Computed values

Mg5Ca7Te4O24 (space group R3, No. 146)
functional: HSE06 hybrid DFT
calculated SOC-corrected band gap: 5.03 eV

Ta3Li11O9F4 (space group Cm, No. 8), gap: HSE06, wavelength: 589, thickness: 500
functional: HSE06 (with r2SCAN's spin-orbit coupling added)
calculated SOC-corrected band gap: 2.87 eV
calculated Eg^dir − Eg (with SOC): 0.00 eV

Be4ZnS5 (space group P2_1, No. 4)
functional: derived from HSE06 and from r2SCAN's bands fitted to HSE06's (with spin-orbit coupling)
calculated SOC-corrected band gap: 4.77 eV

α-PdCl2
functional: derived from HSE06 and from r2SCAN's bands fitted to HSE06's (with spin-orbit coupling)
calculated SOC-corrected band gap: 2.33 eV